Within HSE06 with spin–orbit coupling, holes in Ba2SrAl2As4 (space group C2/m) is found to have a Seebeck coefficient α for a doping density of 1e+18/cm³ at 900 K of 150 uV/K, a Seebeck coefficient α for a doping density of 1e+19/cm³ at 900 K of 453 uV/K, a Seebeck coefficient α for a doping density of 1e+20/cm³ at 900 K of 273 uV/K and a Seebeck coefficient α for a doping density of 1e+21/cm³ at 900 K of 100 uV/K.
monoclinic Cd₂Ta₃O₈ (space group #12) was studied in DFT-r2SCAN, where its density of states N(E) averaged over approximately E_F ± 0.4 eV equals 0.277 states/eV per atom.